## C7H17EuO11 (P-1), V_C^{0}, 2i site at (0.28, 0.61, 0.2), C-rich conditions
r2SCAN+rVV10 results
E_form: 0.62 eV

## Cu3MoTe4 (P-43m), V_Te^{0}, 32-atom simulation cell, with respect to the elemental phases
DFT-PBEsol results
E_form: 2.80 eV

## NpB6 (P4/mmm), V_Np^{0}, 28-atom host supercell, B-rich regime
MACE-MPA-0 (machine-learned potential) results
E_form: 0.70 eV

## CaMnNiP2 (I-4m2), neutral Ca vacancy, 25-atom cell, from the pure elements
PET-OMat-S (machine-learned potential) results
E_form: 2.61 eV

## MoTiS2Se2 (Pm), V_S^{0} (site 2 of 4), 24-atom simulation cell, with respect to the elemental phases
PET-OMat-S (machine-learned potential) results
remark: doubtful: it includes the strain energy of another functional's geometry
E_form: 3.17 eV

## Zn2CdBe2Se5 (R3m), Be_i^{0}, 40-atom simulation cell, with respect to the elemental phases
r2SCAN+SOC results
remark: doubtful: it includes the strain energy of another functional's geometry
E_form: 2.38 eV

## fcc La (Fm-3m), neutral La vacancy, La-rich
DFT (r2SCAN) results
E_form: 1.42 eV

## AuPt9Nb2 (P4/mmm), V_Nb^{0}, 24-atom simulation cell, with respect to the elemental phases
PET-OMAD-S (machine-learned potential) results
E_form: 3.06 eV

## ZnSiF6 (P-31c), V_F^{0}, F-rich growth conditions
DFT (r2SCAN) results
E_form: 6.32 eV

## Ag3Mg2La3LiAs6 (P31m), V_Mg^{0}, Mg-rich growth conditions
DFT (r2SCAN) results
E_form: 3.44 eV

## AlGa2N3 (P-4m2), V_N^{0} (site 2 of 3), 48-atom simulation cell, with respect to the elemental phases
PET-OMat-S+D3(BJ) (machine-learned potential) results
E_form: 3.71 eV

## KB2TaO6 (Pmn21), V_B^{0}, 40-atom simulation cell, with respect to the elemental phases
r2SCAN+D3(BJ)-ATM results
E_form: 9.30 eV

## Pb3MgS3Se (R3m), V_Pb^{0} (site 2 of 3), 32-atom simulation cell, with respect to the elemental phases
DFT (LDA) results
remark: doubtful: it includes the strain energy of another functional's geometry
E_form: 2.33 eV

## NiTaAs (Pnma), V_Ni^{0}, Ni-rich growth conditions
DFT (r2SCAN) results
E_form: 0.17 eV

## Zn2Rb2OS2 (C2/m), V_Zn^{0}, 28-atom simulation cell, with respect to the elemental phases
DFT (r2SCAN) results
E_form: 4.44 eV

## MgLaRu (P31m), neutral H interstitial, 27-atom cell, from the pure elements
r2SCAN+D3(BJ)-ATM results
E_form: -0.77 eV

## Zr2Hf2C3O (R-3m), V_Hf^{0}, 32-atom simulation cell, with respect to the elemental phases
DFT (r2SCAN) results
E_form: 7.00 eV

## In8P3As4Sb (R3m), V_P^{0} (site 1 of 3), 48-atom simulation cell, with respect to the elemental phases
DFT (LDA) results
remark: doubtful: it includes the strain energy of another functional's geometry
E_form: 2.58 eV

## B1 SrTe, V_Sr^{0}, Sr-rich growth conditions
r2SCAN+rVV10 results
E_form: 6.61 eV

## GaNiZr (P-62m), V_Ni^{0}, under Ni-rich growth conditions, 1a site at x = 0, y = 0, z = 0
DFT (r2SCAN) results
E_form: 1.62 eV

## Ta5Al3C (P63/mcm), neutral Al vacancy, Al-rich
DFT (r2SCAN) results
E_form: 2.62 eV

## Ga6InP7 (R3), V_P^{0} (site 3 of 3), 28-atom simulation cell, with respect to the elemental phases
hybrid DFT (HSE06) results
remark: doubtful: it includes the strain energy of another functional's geometry
E_form: 3.63 eV

## FeTiK2O6 (P4mm), V_O^{0} (next to 1 Fe), 40-atom simulation cell, with respect to the elemental phases
DFT-PBEsol results
E_form: 1.22 eV

## AlIrV6 (Pm-3), Ir_Al^{0}, 32-atom simulation cell, with respect to the elemental phases
MS-PBEl results
remark: doubtful: it includes the strain energy of another functional's geometry
E_form: -1.34 eV